Computed values

Calculations on Sr2CuZn in R3m with HSE06+D3(BJ) yield a lowest zone-centre optic mode frequency (negative when imaginary) of 69.76 cm^-1.

With r2SCAN meta-GGA, we obtain for In$_4$Au$_4$Ca$_3$ in Immm a Bader partial charge averaged over Ca sites of 1.44 e, a Bader partial charge averaged over Au sites of -1.32 e and a Bader partial charge averaged over In sites of 0.24 e.

With r2SCAN+rVV10, we obtain for InBi$_2$AgSe$_5$ in Cmc2$_1$ a per-atom electron population of the occupied Ag(4d) states of 9.8, a centre of gravity of the occupied Ag 4d states with respect to the top of the valence band of -3.60 eV, a per-atom electron population of the occupied Bi(6s) states of 1.9, a centre of gravity of the occupied Bi 6s states with respect to the top of the valence band of -10.84 eV, a per-atom electron population of the occupied Bi(6p) states of 2.3 and a per-atom electron population of the occupied In(5s) states of 1.0.

With r2SCAN+rVV10, we obtain for the neutral Te vacancy in ZnMgTeSe in R3m (tellurium-rich environment) an unrelaxed defect formation energy of 4.42 eV and a change in net magnetisation of 0.0 μB.

With r2SCAN meta-GGA, we obtain for Ag$_4$Y$_5$Ca in P4/mmm a hyperbolic window width of 0.00 eV and an absorptive part ε$_2$ of the interband dielectric function averaged from 800 to 2500 nm of 33.

Calculations on InS in R-3m with HSE06 with spin–orbit coupling yield a 900 K conductivity-to-relaxation-time ratio (undoped) of 0.00021 ×10¹⁸ per Ω m s.

With r2SCAN meta-GGA, we obtain for AlWV$_4$ in Cmmm (remark: metallic, and in good metals electrons carry most of the heat) a B/G ratio of 2.21, a speed of sound (longitudinal) of 5.90 km s⁻¹, a v$_t$ of 3.14 km s⁻¹, an average sound speed v$_{avg}$ of 3.50 km s⁻¹, a θ$_D$ of 432 K and a κ$_{min}$ of 1.2 W/mK.

Calculations on CdCaOS in P6$_3$mc (+1% [0001] uniaxial strain) with PET-MAD-S 1.6+D3(BJ) (machine-learned potential) yield a cell volume per atom of 19 Å³/atom.

With r2SCAN meta-GGA, we obtain for SnNi$_9$Sc$_2$ in P4/mmm a spin contribution to the total magnetic moment with SOC of 1.32 μB per formula unit.

Calculations on hole carriers in (UO$_2$)$_2$(C$_2$O$_4$)(OH)$_2$·2H$_2$O in P$\bar{1}$ with HSE06 with spin–orbit coupling yield a thermoelectric power at 900 K and a carrier density of 1e+18 cm⁻³ of 765 μV/K, a thermoelectric power at 900 K and a carrier density of 1e+19 cm⁻³ of 566 μV/K, a thermoelectric power at 900 K and a carrier density of 1e+20 cm⁻³ of 368 μV/K and a thermoelectric power at 900 K and a carrier density of 1e+21 cm⁻³ of 163 μV/K.

Calculations on Ga$_5$Ir$_6$Ti in Immm with r2SCAN meta-GGA yield an absorptive part ε$_2$ of the interband dielectric function averaged from 800 to 2500 nm of 26.

With r2SCAN with HSE06 band edges, we obtain for the O vacancy in Bi$_2$DyO$_4$I in P4/mmm a number of unpaired electrons in the +2 charge state of 0.00, a number of unpaired electrons in the +1 charge state of 1 and a number of unpaired electrons in the 0 charge state of 0.00.

Calculations on In$_3$ZnSr in Fmm2 with PET-OMat-S (machine-learned potential) yield a cell volume per atom of 27 Å³/atom.

With r2SCAN+U, we obtain for NiGeO2 in P1 (remark: without LO-TO splitting) a highest Γ-point phonon frequency of 763 cm^-1.

Calculations on trigonal InAsSSe2 in P3m1, no. 156 with rev-vdW-DF2 (remark: doubtful) yield a m$_h$* (harmonic average over directions) of 0.581 m0.

Calculations on NiPdF$_6$ in R$\bar{3}$ (++−− spin pattern) with r2SCAN meta-GGA yield a largest local spin magnetic moment μ$_{spin}$ of 1.694 μB and a relative energy E$_{rel}$ (ferromagnetic start = 0) of 4.350 meV per Ni atom.

Calculations on SnSrCs$_2$Cl$_6$ in Fm$\bar{3}$m with r2SCAN+rVV10 yield a per-atom electron population of the occupied Cs(5p) states of 6.0, a centre of gravity of the occupied Cs 5p states with respect to the top of the valence band of -7.86 eV, a per-atom electron population of the occupied Sn(5s) states of 1.9, a centre of gravity of the occupied Sn 5s states with respect to the top of the valence band of -4.29 eV, a per-atom electron population of the occupied Sn(5p) states of 1.3 and a per-atom electron population of the occupied Cl(3p) states of 5.7.

With HSE06 hybrid DFT, we obtain for CrMg$_3$N$_3$ in P6$_3$/mmc a maximum absolute local magnetic moment on Cr (atomic-sphere integration) of 0.81 μB.

Calculations on La2YPt4Ga3 in P-4m2 with r2SCAN meta-GGA yield a mean La Bader volume of 21.9 Å3, a mean Y Bader volume of 15.2 Å3, a mean Pt Bader volume of 25.7 Å3 and a mean Ga Bader volume of 15.8 Å3.

With r2SCAN with spin–orbit coupling, we obtain for MgCaGe in Pnma (remark: The undoped crystal's own electrons and holes change the coefficient by 10 μV/K or more up to 10¹⁸ per cm³ at 300 K, up to 10¹⁹ at 600 K and up to 10²⁰ at 900 K, and the second set's often at heavier doping and lower temperature too. Those values, of which some even have their sign reversed, hang on the gap, and on giving electrons and holes the same relaxation time. r2SCAN usually makes a gap too narrow. HSE06 gives these bands a gap of 0.27 eV) a 300 K conductivity-to-relaxation-time ratio (undoped) of 0.068 ×10¹⁸ per Ω m s, a 600 K conductivity-to-relaxation-time ratio (undoped) of 0.95 ×10¹⁸ per Ω m s and a 900 K conductivity-to-relaxation-time ratio (undoped) of 3.1 ×10¹⁸ per Ω m s.

With HSEsol, we obtain for a (10$\bar{1}$1)-oriented surface of InAg$_4$ in R$\bar{3}$m (thickness t = 7.7 Å) (remark: doubtful: it includes the strain energy of another functional's geometry) a surface energy per unit area of 0.8 J/m^2.

Calculations on CuLa$_3$GeS$_7$ in P6$_3$ with r2SCAN meta-GGA yield a powder SHG coefficient of 5.26 pm/V, a largest nonlinear optical coefficient d with fundamental and second harmonic polarised in the same direction of 5.91 pm/V and a Miller's delta of 0.028 pm/V.

With r2SCAN+rVV10 with HSE06 band edges, we obtain for P on S's site in PtS2 in R-3m a (+1/0) CTL above the VBM of 0.40 eV, a (+1/0) CTL below the CBM of 1.68 eV, a (0/-1) CTL above the VBM of 1.03 eV and a (0/-1) CTL below the CBM of 1.04 eV.

With r2SCAN meta-GGA, we obtain for MoAg$_2$Te$_4$O$_{12}$ in C2/c a mean Ag Bader volume of 18.4 Å3, a mean Mo Bader volume of 9.0 Å3, a mean Te Bader volume of 17.4 Å3 and a mean O Bader volume of 14.0 Å3.